hexagonal La₂O₃ in #164, N-Ge pair (N_O–Ge_La) by PBE0 (remark: the host may rearrange around Ge_La–N_O(-2)) => transition level above valence band (0/-2) 4.04 eV
quartz-type GeO₂, vacancy-Al pair (Vac_O–Al_Ge) by PBE0 => transition level above valence band (+1/0) 3.85 eV, transition level above valence band (0/-1) 3.97 eV
ZrHfO₄ in #7, H-Ti pair (Hᵢ–Ti_Hf), an ordered alloy by HSE06 hybrid DFT => transition level above valence band (+2/+1) 0.53 eV, transition level below conduction band (+2/+1) 5.05 eV, transition level above valence band (+1/0) 3.35 eV, transition level below conduction band (+1/0) 2.24 eV, transition level above valence band (0/-2) 4.25 eV, transition level below conduction band (0/-2) 1.33 eV
In2GaF5 in C2/c, interstitial H by r²SCAN+rVV10 with HSE06 band edges => transition level above valence band (+1/-1) 1.39 eV, transition level below conduction band (+1/-1) 1.52 eV
C in #227, Mg–vacancy pair (Vac_C–Mg_C) by HSE06 hybrid DFT => transition level above valence band (+1/0) 0.36 eV, transition level below conduction band (+1/0) 4.94 eV, transition level above valence band (0/-1) 2.34 eV, transition level below conduction band (0/-1) 2.97 eV, transition level above valence band (-1/-2) 3.07 eV, transition level below conduction band (-1/-2) 2.23 eV
IrRhTi₂As₂ in #6, substitutional Sn impurity at the As site (Sn_As), site 1b at 0.62 0.5 0.38 by HSE06 hybrid DFT => transition level above valence band (0/-1) 0.02 eV, transition level below conduction band (0/-1) 1.71 eV
Sc2(SeO3)3 in P63/m, Mg on Sc's site by DD-RSH-CAM (remark: further charges may be stable) => transition level above valence band (0/-1) 2.09 eV, transition level below conduction band (0/-1) 5.91 eV
wurtzite CdS, S-on-Cd antisite defect (S_Cd) by DD-RSH-CAM (remark: further charges may be stable) => transition level above valence band (0/-2) 2.38 eV, transition level below conduction band (0/-2) 0.44 eV
α-quartz SiO2 in P3221, P on Si's site next to S on O's site by HSE06 hybrid DFT => transition level above valence band (+2/+1) 0.06 eV
MoIn₂O₆ in #136, substitutional Mg impurity at the In site (Mg_In) by r²SCAN with HSE06 band edges (remark: further charges may be stable) => transition level above valence band (0/-1) 0.74 eV, transition level below conduction band (0/-1) 1.57 eV
SnSrSi₃O₉ in #188, substitutional Gd impurity at the Sr site (Gd_Sr) by HSE06 hybrid DFT (remark: 4f levels left out) => transition level above valence band (+1/-1) 4.52 eV, transition level below conduction band (+1/-1) 1.21 eV
m-HfO₂, S-In pair (S_O–In_Hf) by PBE0 (remark: In_Hf–S_O(+7) may not be converged; In_Hf–S_O(+5) can rearrange into a lower defect; In_Hf–S_O(+5) may not be converged; a level of In_Hf–S_O may be missing) => transition level above valence band (+7/+5) 0.78 eV